Simulation summary

formula  space group  system  theory  remark  result
Mo2Ru4IrAl  R-3m  -  PBEsol  -  bulk modulus 282 GPa
monoclinic MnTe4Ti  No. 12  -  r²SCAN+rVV10  -  bulk modulus 33 GPa
orthorhombic CaNi2O4  No. 63  -  r2SCAN  -  volume 10 Å³ per atom
monoclinic Au2GaSr2  No. 15  -  r2SCAN  -  bulk modulus 48 GPa
orthorhombic As2Be5Se3Zn  No. 44  bands: hse06, direction: fastest, kelvin: 300, field: 100, length: 50  ensemble Monte Carlo (on r²SCAN's valleys corrected by HSE06)  -  drift velocity of electrons at 100 kV/cm 1.67 10⁷ cm/s; mean energy of electrons at 100 kV/cm 0.109 eV; mean velocity of electrons over their first 50 nm at 100 kV/cm 1.62 10⁷ cm/s; electron mobility along the field by Monte Carlo 360 cm²/(V s)
triclinic C20H28Cl2CoN8O12  No. 2  -  HSE06  -  calculated band gap 4.2 eV
monoclinic Ba2P2Si  No. 14  (011)-oriented surface, Ba-terminated, with BaP beneath, from the bulk band edges  r²SCAN+rVV10  -  surface ionization energy 2.1 eV
orthorhombic AsCdPSn  No. 24  Pm on the Cd site (PmCd)  HSE06  4f levels left out  transition level above valence band (+1/0) 0.75 eV; transition level below conduction band (+1/0) 0.00 eV